{"formula": "gamma-MnP₄", "xc": "DFT (r2SCAN)", "rms displacement along one axis at 298 K (Mn) [Å]": 0.050, "rms displacement along one axis at 298 K (P) [Å]": 0.059}
{"formula": "YSn₃", "sg": "P4/mmm, #123", "xc": "DFT (PBEsol)", "volume [Å³ per atom]": 25.0}
{"formula": "CaCoPtO₆", "sg": "P312, #149", "xc": "DFT (r2SCAN)", "lowest optical phonon at the zone centre (negative if imaginary) [cm⁻¹]": 154.0}
{"formula": "IrSe₂", "sg": "Pnma, #62", "xc": "DFT (r2SCAN)", "states at the Fermi level [per eV per atom]": 0.25}
{"formula": "ScNi₃Ga₂", "sg": "P6₃/mmc, #194", "xc": "DFT (r2SCAN)", "highest phonon energy [meV]": 34}
{"formula": "Y₆RuO₁₂", "sg": "R3̄, #148", "xc": "DFT (r2SCAN)", "electrons per atom (filled shells, Y 4d)": 1.2, "band centre from the valence band top (filled shells, Y 4d) [eV]": -2.51, "electrons per atom (filled shells, Ru 4d)": 5.4, "band centre from the valence band top (filled shells, Ru 4d) [eV]": -4.59, "electrons per atom (filled shells, O 2p)": 4.9, "band centre from the valence band top (filled shells, O 2p) [eV]": -2.07}
{"formula": "amorphous Hf2Si2O5N2", "case": "interstitial O, mean over sites", "xc": "hybrid DFT (HSE06)", "remark": "this method failed its lab check in oxides; a learned potential made the glass", "transition level above valence band (+1/0) [eV]": 0.83, "transition level below conduction band (+1/0) [eV]": 3.56, "transition level above valence band (0/-1) [eV]": 2.00, "transition level below conduction band (0/-1) [eV]": 2.39, "transition level above valence band (-1/-2) [eV]": 1.27, "transition level below conduction band (-1/-2) [eV]": 3.11}
{"formula": "Ba₂Au₃Zn₄In", "sg": "P4̄m2, #115", "xc": "DFT (r2SCAN)", "energy of formation [eV per atom]": -0.50}